Calculated properties

1. TiTaW2 (space group P4mm, No. 99): DFT-r2SCAN (remark: without LO-TO splitting) top zone-centre optical mode 277 cm⁻¹
2. RbNa2Au3Bi2 (space group R-3m, No. 166): r²SCAN+rVV10 theoretical E_gap 0.15 eV
3. beta-pyrochlore CsW2O6, -2% (001) biaxial strain: PET-OMat-S (machine-learned potential) volume 15.7 Å3/atom
4. LaYSc2O6 (space group Pmc2_1, No. 26): DFT-r2SCAN density 5.37 g/cc, formation energy with respect to competing phases 18 meV atom⁻¹, cohesive energy E_c 7.15 eV/atom
5. LiSrP (space group P-6m2): r²SCAN, static, by perturbation theory zero-frequency second-order non-linear optical coefficient d of the powder 0.63 pm/V, largest static nonlinear optical coefficient d for parallel polarisations 0.92 pm/V
6. Sc2TiPt3 (space group Immm, No. 71): DFT-PBEsol volume 17.2 Å3/atom
7. Cs34Sr7S24 (space group P1, No. 1): DFT-r2SCAN density 3.59 g/cc, formation energy with respect to competing phases 34 meV atom⁻¹, cohesive energy E_c 3.10 eV/atom
8. AgSbP2Se6 (space group P21): DFT-r2SCAN heat of formation -0.17 eV/atom
9. ThCu2Si2 (space group I4/mmm, No. 139): r²SCAN+rVV10 total magnetic moment per atom 0.00 μ_B/atom
10. Pt2InSbS2 (space group P2_1, No. 4): DFT-r2SCAN heat of formation -0.57 eV/atom
11. BaLaBiSeS3 (space group Pnma): DFT-r2SCAN total magnetic moment per atom 0.00 μ_B/atom
12. TiWRuC (space group P-6m2): PET-OMAD-S (machine-learned potential) heat of formation -0.38 eV/atom
13. gallium-I, at 5 gigapascals: DFT-PBEsol minimum optical phonon frequency ω_min at the Γ point (imaginary modes negative) 78.48 cm⁻¹, λ_e-ph 0.341, electronic mean free path at T = 300 K 16.36 nm [measured: Ga (Cmce) at ambient pressure: electron–phonon coupling constant = 0.4]
14. rhodium monoarsenide (RhAs) (space group P6_3/mmc, No. 194): r²SCAN, for the best-conducting or the mean polarisation lowest plasmon resonance energy (max-conductivity or avg. polarization) 20.76 eV
15. YHS (space group P-6m2): r²SCAN+D4 conduction-band density of states effective mass 0.33 mₑ, smallest vertical gap to the next band up among states near the conduction band edge 1.99 eV, electron effective mass in the lightest direction 0.26 mₑ, electron effective mass in the heaviest direction 0.55 mₑ, energy separation to the next conduction band at the CBM 2.46 eV, m*_DOS,h 0.35 mₑ
16. LaAuSe2 (space group Pa-3): r²SCAN+rVV10 total magnetic moment per atom 0.00 μ_B/atom
17. L10 AuCu: DFT-PBEsol minimum optical phonon frequency ω_min at the Γ point (imaginary modes negative) 152.8 cm⁻¹
18. NbZrTi2N4 (space group P4/mmm, No. 123), lattice parameters set to HfZrTi2N4 values: DFT-PBEsol theoretical E_gap 0.00 eV
19. Y3Th12P16 (space group Im-3m, No. 229): DFT-r2SCAN minimum plasma energy over polarizations 3.73 eV, flat-surface solar absorptance 60 %, plasmonic quality factor −ε_1/ε_2 at 633 nm 0.00, reflectivity at 633 nm 28 %, daylight transmittance at a film thickness of 10 nm 51 %, variation of reflectance R with polarisation at 633 nm 0 points
20. δ-Pd2Al3 (space group P-3m1): optB86b-vdW total magnetic moment per atom 0.00 μ_B/atom
21. Nb4C2SCl2 (space group R3m, No. 160): r²SCAN+rVV10, for the best-conducting or the mean polarisation lowest plasmon resonance energy (max-conductivity or avg. polarization) 2.77 eV
22. YRuAl3 (space group Pm-3m, No. 221): DFT-r2SCAN theoretical E_gap 0.00 eV
23. Ge5As4 (space group C2/m, No. 12): DFT-r2SCAN volume 30.3 Å3/atom
24. K2BH4 (space group P3m1, No. 156): r²SCAN+rVV10 density 1.05 g/cc, formation energy with respect to competing phases 38 meV atom⁻¹, cohesive energy E_c 2.86 eV/atom, N(E_F) 0.13 per eV per atom